Computed values

Gd2Zn2In (space group P4/mbm) | DFT (PBEsol) | formation enthalpy -0.44 eV atom⁻¹
CsSc(SeO3)2 (space group Pnma) | BEEF-vdW | formation enthalpy -1.76 eV atom⁻¹